NBrCl (P-1), biaxially strained by +2.4% in the (100) plane by rVV10 -> lowest optical phonon at the zone centre (negative if imaginary) 36.64 cm⁻¹
AuNO3 (R-3c) by DFT-PBEsol -> lowest optical phonon at the zone centre (negative if imaginary) -71.44 cm⁻¹
intermetallic TaMnIrAl (F-43m), under uniaxial strain of +1.5% in the [111] direction, other dimensions fixed by optPBE-vdW -> lowest optical phonon at the zone centre (negative if imaginary) 153.6 cm⁻¹
zirconium platinum antimonide (Zr3Pt4Sb4) (I-42m) by DFT-r2SCAN -> lowest optical phonon at the zone centre (negative if imaginary) 92.02 cm⁻¹, mean lattice thermal conductivity at 300 K 7.973 W/(m K), lattice thermal conductivity across the c axis at 300 K 8.170 W/(m K), lattice thermal conductivity along the c axis at 300 K 7.578 W/(m K), mean lattice thermal conductivity at 300 K with a single isotope of each element 8.052 W/(m K)
cadmium zinc tin selenide (CdZnSnSe4) (I-4), biaxially strained by +1% in the (001) plane by DFT-r2SCAN -> lowest optical phonon at the zone centre (negative if imaginary) 58.80 cm⁻¹, mean electronic relative permittivity 6.945, long-wavelength refractive index (mean over directions) 2.635
TiSnS4 (P2221) by PET-MAD-S 1.6 (machine-learned potential) -> lowest optical phonon at the zone centre (negative if imaginary) 55.18 cm⁻¹, mean lattice thermal conductivity at 300 K 1.735 W/(m K), mean lattice thermal conductivity at 300 K with a single isotope of each element 1.749 W/(m K)
gadolinium rubidium sodium sulfide (Gd3RbNa2S6) (C2/m) by DFT-PBEsol -> lowest optical phonon at the zone centre (negative if imaginary) 73.72 cm⁻¹
intermetallic SrIrZn2 (R3m), biaxially strained by -3% in the (0001) plane by SevenNet-l3i5 (machine-learned potential) -> lowest optical phonon at the zone centre (negative if imaginary) 69.70 cm⁻¹
lithium magnesium bromide (Li2MgBr4) (Cmmm), under +2.25% shear between [100] and [001] by PBE0 -> lowest optical phonon at the zone centre (negative if imaginary) 61.10 cm⁻¹
intermetallic MgZr2Rh (P4mm) by DFT-PBEsol -> lowest optical phonon at the zone centre (negative if imaginary) 128.1 cm⁻¹, resistivity from phonons at 300 K (in the basal plane) 16.82 μΩ cm, resistivity from phonons at 300 K (along c) 22.69 μΩ cm, electron-phonon coupling constant λ 0.219, electrons' mean free path at 300 K 12.21 nm
rutile SnO2, -3% strain applied along the [001] axis by rigid-ion Morse (force field) -> lowest optical phonon at the zone centre (negative if imaginary) 169.2 cm⁻¹
Cd3ZnS3Se (P3m1) by DFT-PBEsol -> lowest optical phonon at the zone centre (negative if imaginary) 29.53 cm⁻¹, mean lattice thermal conductivity at 300 K 5.042 W/(m K), lattice thermal conductivity across the c axis at 300 K 5.377 W/(m K), lattice thermal conductivity along the c axis at 300 K 4.371 W/(m K), mean lattice thermal conductivity at 300 K with a single isotope of each element 5.167 W/(m K)
lanthanum tantalum oxide (LaTaO4) (I41/a), under biaxial strain of +3.6% in the (001) plane, other dimensions fixed by DFT-r2SCAN -> lowest optical phonon at the zone centre (negative if imaginary) 83.37 cm⁻¹
titanium niobium aluminum carbide (Ti6NbAlC4) (P-6m2) by DFT-PBEsol -> lowest optical phonon at the zone centre (negative if imaginary) 28.92 cm⁻¹
intermetallic La2CuGa (Pmm2) by DFT-PBEsol -> lowest optical phonon at the zone centre (negative if imaginary) 55.54 cm⁻¹, electron-phonon coupling constant λ 0.734, electrons' mean free path at 300 K 2.272 nm
sodium silver antimonide (Na3Ag3Sb2) (R-3m), +2% strain applied along the [0001] axis by DFT-HSE06 -> lowest optical phonon at the zone centre (negative if imaginary) 39.51 cm⁻¹